Simulation summary

CuF3 [No. 12], -2.4% equibiaxial strain in (001); HSE06+D3(BJ); largest on-site spin moment 1.286 Bohr magnetons; energy relative to the unstrained structure 7.477 meV per atom; avg. in-plane stress (+ = tension) -4.178 GPa